Formula	Symmetry	Functional	Lattice specific heat Cv at 298 K (harmonic phonons, ML potential) [J/(mol K)]
Al₃NTe₃	P6₃/m	PET-MAD, harmonic, at constant volume, on a structure that the potential relaxed and DFT didn't	148.4